- C20H8F12N2O8Ru2 in P-1, #2: DFT-HSE06 sizes of the largest moments within atomic spheres (Ru) 0.76 μB
- Al2O3 in Pbcn, (001) surface: DFT-r2SCAN surface energy 1.96 J/m2; vs lab value: Al2O3 (phase not stated): mean surface energy 0.9 J/m²